Simulation summary

When Ba2ZrSnO6 (space group Fm-3m) is calculated with rigid-ion Morse (force field), the conventional cell volume (Z = 4) is 575.8 Å³. When InGaPAs (space group R3m, No. 160) is calculated with PET-OMat-S (machine-learned potential), the cell volume (hexagonal axes) is 301.5 Å³ and the number of formula units Z is 3. When La2SnSb (space group Cmcm, No. 63) is calculated with DFT (PBEsol), the unit cell volume is 519.4 Å³, the number of formula units Z is 4 and the volume per atom is 32.46 Å³. When RbKHgTe2 (space group I-4m2) is calculated with HSEsol, the volume of the conventional unit cell (10 atoms) is 370.8 Å³. We ran r2SCAN meta-GGA on HfZr2CoCu2Al3 (space group Amm2) and found that its unit-cell volume (18 atoms) is 289.4 Å³ and its volume per atom is 16.08 Å³. We ran MACE-MPA-0 (machine-learned potential) on BaSrAg8Zn2 (space group P-6m2, No. 187) and found that its unit cell volume is 271.9 Å³, its number of formula units Z is 1 and its volume per atom is 22.66 Å³. We ran r2SCAN meta-GGA on cesium hexafluoroaurate (space group R-3m, No. 166) and found that its unit cell volume (hexagonal axes) is 445.5 Å³ and its number of atoms in the cell is 24. When K2NaInP2 (space group Ibam, No. 72) is calculated with HSEsol, the conventional cell volume is 640.8 Å³, the number of atoms in the cell is 24 and the volume per atom is 26.70 Å³. We ran optB86b-vdW on Zr2WMo3N6 (space group P312, No. 149) and found that its volume of the unit cell is 128.1 Å³ and its number of formula units Z is 1. When ZnAlPS (space group Pca21) is calculated with r2SCAN meta-GGA, the unit-cell volume (Z = 4) is 319.8 Å³ and the volume per atom is 19.99 Å³. When LaSc7In8Se16 (space group C2/m, No. 12) is calculated with HSEsol, the unit-cell volume is 1624 Å³ and the number of atoms in the cell is 64. When MgTh8S17 (space group C2/m, No. 12) is calculated with r2SCAN meta-GGA, the cell volume is 1264 Å³, the number of formula units Z is 2 and the volume per atom is 24.30 Å³. We ran r2SCAN meta-GGA on ZrTi2Al (space group Amm2, No. 38) and found that its cell volume V is 291.5 Å³, its number of atoms in the cell is 16 and its volume per atom is 18.22 Å³. We ran BEEF-vdW on YTi5Al4 (space group P4/mmm, No. 123) and found that its unit-cell volume (10 atoms) is 175.6 Å³. We ran r2SCAN meta-GGA on Sc3NiC4 (space group Immm) and found that its volume of the conventional unit cell is 177.6 Å³ and its number of formula units Z is 2. When Y2GaP3 (space group Imm2, No. 44) is calculated with r²SCAN+rVV10, the cell volume is 3432 Å³ and the number of formula units Z is 26. When Ba5AuAs (space group P21/m, No. 11) is calculated with r²SCAN+rVV10, the volume of the conventional unit cell (Z = 2) is 687.5 Å³. We ran r2SCAN meta-GGA on KNb2O4 (space group Pmmn, No. 59) and found that its volume of the conventional unit cell (28 atoms) is 407.1 Å³. We ran r²SCAN+rVV10 on YAuTe2 (space group Amm2, No. 38) and found that its unit cell volume is 215.6 Å³, its number of atoms in the cell is 8 and its volume per atom is 26.95 Å³. We ran r2SCAN meta-GGA on YbPdGa2 (space group Cmcm, No. 63) and found that its unit cell volume (Z = 4) is 293.3 Å³ and its volume per atom is 18.33 Å³. When Cu3Nb2N3S (space group P1, No. 1) is calculated with r²SCAN+rVV10, the unit-cell volume (Z = 8) is 858.2 Å³. We ran SevenNet-l3i5 (machine-learned potential) on TiRhP (space group P-62m) and found that its unit cell volume (Z = 3) is 127.1 Å³. When WMn2B4 (space group Immm) is calculated with PET-OMat-S (machine-learned potential), the cell volume (Z = 2) is 119.5 Å³ and the volume per atom is 8.532 Å³. When Ba6NiAu (space group P-31c, No. 163) is calculated with DFT (PBEsol), the volume of the conventional unit cell is 750.8 Å³ and the number of formula units Z is 2.